Computed values

compound; symmetry; system; functional; remark; result
Y2MgTe4; C2/m; holes; HSE06 + SOC; -; "peak thermoelectric power factor per relaxation time at 300 K 5.5 ×10¹⁰ W/(m K² s); peak thermoelectric power factor per relaxation time at 600 K 18 ×10¹⁰ W/(m K² s); peak thermoelectric power factor per relaxation time at 900 K 31 ×10¹⁰ W/(m K² s)"
Y8FeAg2; C2/m; -; r²SCAN; -; "Bader partial charge averaged over Y sites 1.07 e; Bader partial charge averaged over Fe sites -3.07 e; Bader partial charge averaged over Ag sites -2.76 e"
UH2P2O6; P-3m1; -; r2SCAN+rVV10; -; volume 13.5 Å3/atom
Cu3La; Pnma; -; r²SCAN; -; "interband contribution to ε2 at 0.5 eV 67; interband contribution to ε2 at 0.75 eV 57; interband contribution to ε2 at 1 eV 48; interband contribution to ε2 at 1.25 eV 31; interband contribution to ε2 at 1.5 eV 32; interband contribution to ε2 at 2 eV 20"
1H-CaAlSi; P-6m2; -; r²SCAN; -; "root-mean-square displacement of Ca along one axis at 0 K 0.054 angstrom; root-mean-square displacement of Al along one axis at 0 K 0.062 angstrom; root-mean-square displacement of Si along one axis at 0 K 0.056 angstrom"
Ni6WZr; P-6m2; partner: Zn(0001); r2SCAN+rVV10; -; r2SCAN+rVV10 work of adhesion Wad with Zn(0001) 3.12 J/m²
SnLi2Se3; Cc; CB electrons; HSE06 + SOC; -; "peak thermoelectric power factor per relaxation time at 300 K 5.7 ×10¹⁰ W/(m K² s); peak thermoelectric power factor per relaxation time at 600 K 15 ×10¹⁰ W/(m K² s); peak thermoelectric power factor per relaxation time at 900 K 24 ×10¹⁰ W/(m K² s)"
KNO3-IV; -; -; r²SCAN; -; bulk elastic modulus 22 GPa
Au5Cr; Cmmm; -; r2SCAN+rVV10; -; volume 16.9 Å3/atom
Ag5MgCa12; Immm; -; r²SCAN; -; "4d orbital population per Ag atom (occupied states) 9.9; band center ε_4d − EF of occupied Ag states -5.09 eV"
SrP; C2/m; -; HSE; doubtful; calculated min. direct gap 0.462 eV
ZrW2(111)/rhombohedral InSe(0001) Schottky contact; -; -; r2SCAN+rVV10 with HSE06 band edges; this method failed a lab check: a barrier's change between two metals on one substrate; "n-type Schottky barrier height 0.66 eV; p-type Schottky barrier height 0.47 eV"
GaInZnO4; R3m; Zr_Zn center; r2SCAN with HSE06 band edges; further charges may be stable; "trap level Et − Ev (+1/+2) 2.90 eV; trap depth Ec − Et (+1/+2) 0.11 eV; trap depth Ec − Et (0/+1) 0.03 eV"
CsCl-type AgSc; -; -; r²SCAN; -; "EPC constant λ 0.40; proportion of the total e-ph coupling strength λ carried by the three lowest-lying branches 67 %; critical temperature for superconductivity 0.18 K; anisotropic superconducting transition temperature 0.20 K; McMillan superconducting critical temperature 0.22 K; Tc (Allen-Dynes) 0.22 K"
Al3Pt2; I4/mmm; constrained to the Ru2Al3 lattice; HSE; -; lowest optical-branch frequency at the BZ center (negative for an imaginary mode) 81.95 cm⁻¹
Rh2Ta; I4_1/amd; -; r²SCAN; -; "Vzz at the Ta nucleus 2.86 ×10²¹ V/m²; asymmetry parameter of the electric field gradient at Ta 0.96; magnitude of e²qQ/h at the Ta site 219 MHz; position of the highest-frequency peak in the tantalum NQR spectrum 42.2 MHz"